First-principles data

crystal & symmetry & case & theory & softest optical mode frequency at q = 0 (negative if unstable) [cm-1] \\
\hline
β-cobalt monoaluminide & - & +2% biaxial strain in the (111) plane & AM05 & 313.9 \\
Mn$_{8}$CN & Fm$\bar{3}$m & - & r2SCAN & 108.2 \\
MnFe$_{2}$Si & Fm$\bar{3}$m & +3.6% shear strain between [110] and [001] & r2SCAN & 252.6 \\
ordered WSi$_{0.5}$Ge$_{1.5}$ & C2 & - & PBEsol & 109.0 \\